NiCoZr$_2$Sb$_2$ (space group I$\bar{4}$2d); PBEsol+DMFT; electronic specific-heat coefficient γ: 8.424 mJ/(mol K²)
Ga$_3$NPAs (space group Imm2); PET-OMAD-S (machine-learned potential); softest optical mode frequency at q = 0 (negative if unstable): 75.77 cm⁻¹; average linear thermal expansion coefficient at 300 K: 6.170 ×10⁻⁶ K⁻¹; Grüneisen parameter at 300 K: 0.851; isobaric heat capacity at 300 K: 130.98 J/(mol K); standard entropy at 298.15 K: 162.36 J/(mol K)
MnPd2 (space group C2/m); DFT-r2SCAN; energy above the convex hull: 20 meV atom⁻¹; cohesive energy: 4.24 eV atom⁻¹; DOS at the Fermi level: 0.35 per eV per atom; bare electronic specific heat coefficient γ: 2.43 mJ/(mol K²); mass density: 9.96 g/cm3
ZrB$_{12}$ (space group Fm$\bar{3}$m); DFT-r2SCAN; phonon entropy at 50 K: 4 J/(mol K); phonon entropy at 100 K: 18 J/(mol K); phonon entropy at 200 K: 64 J/(mol K); phonon entropy at 298 K: 116 J/(mol K); phonon entropy at 600 K: 268 J/(mol K); phonon entropy at 1000 K: 412 J/(mol K)
CrNbZrC (space group P$\bar{6}$m2); PBEsol+DMFT; electronic specific-heat coefficient γ: 18.592 mJ/(mol K²)
Cu$_5$Y$_3$ (space group Cmcm); r2SCAN, harmonic, at constant volume; isochoric heat capacity at 298 K from r2SCAN harmonic lattice dynamics: 192.0 J/(mol K)
AgSiTe2 (space group P-1); PET-MAD, harmonic, on a structure that the potential relaxed and DFT didn't; MLIP ratio of the top to the bottom of the first phonon gap (1 if gapless): 1.49; ZPE (MLIP): 27.4 meV atom⁻¹; vibrational entropy at 298 K by a learned potential: 169.6 J/(mol K)
GaTiSi (space group Cmcm), -2.4% biaxial strain in the (001) plane; PBEsol+DMFT; electronic specific-heat coefficient γ: 4.446 mJ/(mol K²)
Co$_2$TaHfH$_6$ (space group Amm2); DFT-r2SCAN; energy above the convex hull: 14 meV atom⁻¹; cohesive energy: 4.01 eV atom⁻¹; DOS at the Fermi level: 0.23 per eV per atom; bare electronic specific heat coefficient γ: 5.5 mJ/(mol K²); mass density: 10.96 g/cm3; spin-orbit-corrected formation energy per atom: -0.234 eV atom⁻¹
Ni$_2$TiCoN (space group P4/mmm), on the lattice of CoPtNi2N; PBEsol+DMFT; electronic specific-heat coefficient γ: 18.595 mJ/(mol K²)
Pt$_3$NiB (space group R$\bar{3}$m); DFT-r2SCAN; energy above the convex hull: 72 meV atom⁻¹; cohesive energy: 5.73 eV atom⁻¹; DOS at the Fermi level: 0.29 per eV per atom; bare electronic specific heat coefficient γ: 3.45 mJ/(mol K²); mass density: 15.88 g/cm3; spin-orbit-corrected formation energy per atom: -0.128 eV atom⁻¹
CuBO$_2$ (space group I$\bar{4}$2d); DFT-PBEsol; softest optical mode frequency at q = 0 (negative if unstable): 107.0 cm⁻¹; average linear thermal expansion coefficient at 300 K: 9.450 ×10⁻⁶ K⁻¹; Grüneisen parameter at 300 K: 1.937; isobaric heat capacity at 300 K: 64.60 J/(mol K); standard entropy at 298.15 K: 65.28 J/(mol K)
hexagonal Ni$_3$N; PBEsol+DMFT; electronic specific-heat coefficient γ: 7.708 mJ/(mol K²)
Al$_4$Ga$_3$Sr (space group P4/mmm); DFT-r2SCAN; energy above the convex hull: 46 meV atom⁻¹; cohesive energy: 3.32 eV atom⁻¹; DOS at the Fermi level: 0.19 per eV per atom; bare electronic specific heat coefficient γ: 3.52 mJ/(mol K²); mass density: 4.17 g/cm3
paramontroseite VO$_2$; PBEsol+DMFT; electronic specific-heat coefficient γ: 27.783 mJ/(mol K²)
ZrHf2B6 (space group P6/mmm); PET-OMAD-S (machine-learned potential); softest optical mode frequency at q = 0 (negative if unstable): 164.1 cm⁻¹; average linear thermal expansion coefficient at 300 K: 4.877 ×10⁻⁶ K⁻¹; Grüneisen parameter at 300 K: 1.183; isobaric heat capacity at 300 K: 151.11 J/(mol K); standard entropy at 298.15 K: 129.06 J/(mol K)
Au$_7$Ca$_3$Si$_2$ (space group P2/m); DFT-r2SCAN; energy above the convex hull: 34 meV atom⁻¹; cohesive energy: 3.90 eV atom⁻¹; DOS at the Fermi level: 0.32 per eV per atom; bare electronic specific heat coefficient γ: 8.9 mJ/(mol K²); mass density: 10.17 g/cm3; spin-orbit-corrected formation energy per atom: -0.621 eV atom⁻¹
Ni3RuRh3 (space group P63/m); DFT-r2SCAN; energy above the convex hull: 70 meV atom⁻¹; cohesive energy: 5.16 eV atom⁻¹; DOS at the Fermi level: 1.20 per eV per atom; bare electronic specific heat coefficient γ: 19.81 mJ/(mol K²); mass density: 11.12 g/cm3
BaAu2Si2 (space group Fddd); DFT-r2SCAN; energy above the convex hull: 36 meV atom⁻¹; cohesive energy: 4.14 eV atom⁻¹; DOS at the Fermi level: 0.29 per eV per atom; bare electronic specific heat coefficient γ: 3.40 mJ/(mol K²); mass density: 8.49 g/cm3; spin-orbit-corrected formation energy per atom: -0.514 eV atom⁻¹
Sc$_2$Pt$_2$O$_7$ (space group Fd$\bar{3}$m); DFT-r2SCAN; constant-volume heat capacity (Cv, 50 K): 20 J/(mol K); constant-volume heat capacity (Cv, 100 K): 69 J/(mol K); constant-volume heat capacity (Cv, 200 K): 152 J/(mol K); constant-volume heat capacity (Cv, 298 K): 199 J/(mol K); constant-volume heat capacity (Cv, 600 K): 251 J/(mol K); constant-volume heat capacity (Cv, 1000 K): 265 J/(mol K)
IrRuO$_4$ (space group Cmmm), +3% uniaxial strain along [010]; PBEsol+DMFT; electronic specific-heat coefficient γ: 12.720 mJ/(mol K²)
La2BiSe (space group R-3m); r2SCAN+rVV10; energy above the convex hull: 22 meV atom⁻¹; cohesive energy: 5.19 eV atom⁻¹; DOS at the Fermi level: 0.48 per eV per atom; bare electronic specific heat coefficient γ: 4.52 mJ/(mol K²); mass density: 7.32 g/cm3; spin-orbit-corrected formation energy per atom: -1.761 eV atom⁻¹
Y7In3N2 (space group I4/mmm); r2SCAN, harmonic, at constant volume; isochoric heat capacity at 298 K from r2SCAN harmonic lattice dynamics: 278 J/(mol K)
FeMnAs$_4$ (space group P2/m); PBEsol+DMFT; electronic specific-heat coefficient γ: 31.788 mJ/(mol K²)
GaCoHf$_4$ (space group P4/mcc); PBEsol+DMFT; electronic specific-heat coefficient γ: 19.452 mJ/(mol K²)
Mn$_3$N$_2$ (space group R$\bar{3}$c); DFT-r2SCAN; energy above the convex hull: 115 meV atom⁻¹; cohesive energy: 4.32 eV atom⁻¹; DOS at the Fermi level: 0.27 per eV per atom; bare electronic specific heat coefficient γ: 3.20 mJ/(mol K²); mass density: 5.96 g/cm3
Cu$_2$GeTe$_3$ (space group P1); r2SCAN+rVV10; energy above the convex hull: 25 meV atom⁻¹; cohesive energy: 3.39 eV atom⁻¹; DOS at the Fermi level: 0.19 per eV per atom; bare electronic specific heat coefficient γ: 2.64 mJ/(mol K²); mass density: 6.11 g/cm3; spin-orbit-corrected formation energy per atom: -0.083 eV atom⁻¹ [measured: Cu2GeTe3 (ZnS type): density 6.14 g/cm³ (directly measured, not X-ray); Cu2GeTe3 (phase not stated): formation enthalpy -92 kJ/mol (298 K, EMF)]
Nb3Sb (space group Pm-3n); PBEsol+DMFT; electronic specific-heat coefficient γ: 4.164 mJ/(mol K²) [measured: Sommerfeld coefficient 4.4 mJ/(mol K²) (A15, heat capacity)]
Zr$_4$MgN$_5$ (space group I4/m); DFT-r2SCAN; phonon entropy at 50 K: 5 J/(mol K); phonon entropy at 100 K: 32 J/(mol K); phonon entropy at 200 K: 106 J/(mol K); phonon entropy at 298 K: 175 J/(mol K); phonon entropy at 600 K: 327 J/(mol K); phonon entropy at 1000 K: 449 J/(mol K)
TbPS (space group Pnma); DFT-r2SCAN; phonon entropy at 50 K: 7.2 J/(mol K); phonon entropy at 100 K: 25.5 J/(mol K); phonon entropy at 200 K: 60.3 J/(mol K); phonon entropy at 298 K: 86.1 J/(mol K); phonon entropy at 600 K: 135.6 J/(mol K); phonon entropy at 1000 K: 173.1 J/(mol K)
AgPt$_2$Ca$_2$ (space group C2/c); DFT-r2SCAN; energy above the convex hull: 30 meV atom⁻¹; cohesive energy: 4.47 eV atom⁻¹; DOS at the Fermi level: 0.29 per eV per atom; bare electronic specific heat coefficient γ: 3.40 mJ/(mol K²); mass density: 8.94 g/cm3; spin-orbit-corrected formation energy per atom: -0.755 eV atom⁻¹
Au$_4$AgGe (space group Amm2); DFT-r2SCAN; energy above the convex hull: 103 meV atom⁻¹; cohesive energy: 3.34 eV atom⁻¹; DOS at the Fermi level: 0.27 per eV per atom; bare electronic specific heat coefficient γ: 3.90 mJ/(mol K²); mass density: 15.2 g/cm3; spin-orbit-corrected formation energy per atom: 0.066 eV atom⁻¹